First-principles data

| crystal | symmetry | functional | result |
|---|---|---|---|
| LiAlAs2O7 | C2 | r2SCAN | m*_DOS (electrons) 0.48 m_e; effective density of states for electrons at T = 300 K 8.3e+18 cm^-3; energy difference between the first and second conduction bands 2.86 eV; effective mass of a hole (m*_h) 3.2 m_e; m*_DOS,h 5.3 m_e; N_V (300 K) 3.1e+20 cm^-3 |
| layered perovskite F₄K₂Ni | - | r²SCAN+U | m*_DOS (electrons) 7.4 m_e; effective density of states for electrons at T = 300 K 5e+20 cm^-3; energy separation to the next conduction band of the same spin 0.21 eV; effective mass of a hole (m*_h) 40 m_e; m*_DOS,h 28 m_e; N_V (300 K) 3.6e+21 cm^-3 |